First-principles data

YLaSi2 in Amm2 by SCAN → volume per atom 23.7 Å^3/atom
SrMg₂V₂O₈ in I4₁cd, #110 by DFT-r2SCAN (remark: signs depend on the cell's orientation) → piezoelectric stress coefficient e15 -0.26 C/m², piezoelectric stress coefficient e31 -0.26 C/m², piezoelectric stress coefficient e33 -0.61 C/m²
La₂Rh₃ZnSi₄ in P-4m2, #115 by DFT-r2SCAN → N(EF) 0.54 per eV per atom
InAl5P2As4 in P3m1, at 2 GPa by GFN1-xTB (tight binding) → volume per atom 21.7 Å^3/atom
SnBiO₂Br in I4mm, #107 by DFT (LDA) → harmonic mean of the directional hole effective masses 0.937 m_0
Cs₂HoTmO₄ in P-3m1, #164 by DFT-r2SCAN → formation energy from the elements -2.94 eV/atom
Sr₂PdZnN in P2₁/m, #11 by DFT-r2SCAN → Sr 4d PDOS at EF (states/eV/Sr atom) 0.38, Pd 4d PDOS at EF (states/eV/Pd atom) 0.093, Zn 3d PDOS at EF (states/eV/Zn atom) 0.023, N 2p PDOS at EF (states/eV/N atom) 0.34
orthorhombic TiGe₂(111) contact on orthorhombic ZnCl₂(100) by r2SCAN+rVV10 with HSE06 band edges (remark: this method failed a lab check: a barrier's change between two metals on one substrate) → electron injection barrier 2.41 eV, hole injection barrier 3.16 eV
Ba2MgSb2 in Ibam, at 300 K by r2SCAN+rVV10 → lattice contribution to the thermal conductivity along a within one grain of size 100 nm 0.90 W m-1 K-1, grain-interior phonon thermal conductivity parallel to b at 100 nm grain size 0.86 W m-1 K-1, κL ∥ c (within one 100 nm grain) 1.6 W m-1 K-1
ScVO₃ in Ibca, #73 by r2SCAN+U (remark: the magnetic order is undecided) → highest magnetic moment on any atom 1.56 μ_B, μ0M 0.42 T, ferromagnetic stabilization energy relative to the lowest competing magnetic order 0.0 meV per magnetic atom
La₂Pd₅Zn₄ in Fmmm, #69 by DFT-r2SCAN → minimum Pd–Zn interatomic distance 2.49 Å, minimum La–Zn interatomic distance 3.21 Å
Cd₅HgO₆ in C2/m, #12 by OFR2 → calculated band gap 0.00 eV
Sr₄BiNTe in I4mm, #107 by r2SCAN+rVV10 → calculated band gap 0.91 eV
RbCu₂VS₄ in Ama2, #40, Mo incorporated on the vanadium sublattice (Mo_V) by r2SCAN with HSE06 band edges (remark: further charges may be stable) → spectral width of the emission at T = 300 K (h⁺ capture, initial q = 0) 0.28 eV
cubic Mo₃Ge(100) on top of cubic MgSe(100) by r2SCAN+rVV10 → d_min (film–substrate) 2.49 Å, interface dipole potential 0.61 eV
FeV₅O₁₂ in P1, #1 by r2SCAN+U shifted to the HSE06 gap → long-wavelength refractive index 2.78, high-frequency dielectric constant 7.74, refractive index at 589 nm 1.85, long-wavelength refractive-index anisotropy 0.638, Δn at 589 nm 0.303, photon energy at which the direct absorption coefficient reaches 1 μm⁻¹ 0.92 eV